DFT results

## rhombohedral PtNi<sub>2</sub>Si<sub>3</sub> (R3m), Al substituting for Si (site 1 of 3), substituted fraction x = 1/12
r2SCAN+SOC results
density of states within about 0.4 eV of the Fermi level: 0.383 states/eV per atom

## yttrium ruthenate pyrochlore
DFT-r2SCAN results
mean linear thermal expansion (1000 K): 9.3 ppm/K
mean linear thermal expansion (1300 K): 9.4 ppm/K

## orthorhombic Ag<sub>3</sub>AsS<sub>4</sub>(110) grown on hexagonal ZnO(10-10)
r2SCAN+rVV10 with HSE06 band edges results
valence offset (film less substrate): 0.979 eV
conduction offset (film less substrate): 0.0461 eV

## orthorhombic RbVSe<sub>2</sub> (Fddd)
r2SCAN+rVV10 results
elastic constant (C11): 58.6 GPa
elastic constant (C12): 10.7 GPa
elastic constant (C13): 9.3 GPa
elastic constant (C22): 24.4 GPa
elastic constant (C23): 11.4 GPa
elastic constant (C33): 30.1 GPa

## monoclinic Ba<sub>4</sub>SrAg (C2/c)
DFT-r2SCAN results
cohesive energy: 2.16 eV/atom
density: 3.77 g/cm³

## MgIn5 (P4/mmm)
DFT-r2SCAN results
plasma frequency: 8.28 eV
rms Fermi velocity: 12.9 ×10⁵ m/s
resistivity times mean free path: 9.80 ×10⁻¹⁶ Ω m²
lowest plasma frequency: 7.78 eV
highest plasma frequency: 8.52 eV
resistivity times mean free path along best axis: 9.31 ×10⁻¹⁶ Ω m²

## triclinic Li<sub>2</sub>Sn<sub>3</sub>(P<sub>2</sub>O<sub>7</sub>)<sub>2</sub> (P-1)
DFT-r2SCAN results
energy above hull: 63 meV/atom
cohesive energy: 5.01 eV/atom
density: 3.69 g/cm³
formation energy with spin-orbit coupling: -2.130 eV/atom

## FeAlV2O8 (P-1)
r2SCAN+U results
largest atomic moment: 3.93 μB
magnetisation: 0.00 T
lead of parallel spins over the best other order: -7 meV per magnetic atom

## cubic Y<sub>2</sub>ZnO<sub>4</sub> (Fd-3m)
DFT-r2SCAN results
electrons per atom (filled shells, Y 4d): 1.2
band centre from the valence band top (filled shells, Y 4d): -1.86 eV
electrons per atom (filled shells, Zn 3d): 10
band centre from the valence band top (filled shells, Zn 3d): -4.16 eV
electrons per atom (filled shells, O 2p): 5.0
band centre from the valence band top (filled shells, O 2p): -1.35 eV

## orthorhombic Tl<sub>2</sub>SrUF<sub>8</sub> (Pmmm)
r2SCAN+U results
electrons per atom (filled shells, Tl 6s): 1.9
band centre from the valence band top (filled shells, Tl 6s): -3.25 eV
electrons per atom (filled shells, Tl 6p): 0.4
band centre from the valence band top (filled shells, Tl 6p): -4.48 eV
electrons per atom (filled shells, U 6d): 1.1
band centre from the valence band top (filled shells, U 6d): -5.69 eV

## orthorhombic BaFe<sub>2</sub>Ga<sub>3</sub> (Cmcm)
DFT-r2SCAN results
resistivity times mean free path along worst axis: 52.7 ×10⁻¹⁶ Ω m²

## monoclinic Ba<sub>3</sub>FeGe<sub>5</sub>O<sub>14</sub> (C2)
r2SCAN+U results
energy above hull: 11 meV/atom
density: 5.21 g/cm³